Calculated properties

At the r2SCAN+rVV10 level, Ti2TaTc (P4mm) shows an enthalpy of formation of -0.27 eV atom⁻¹.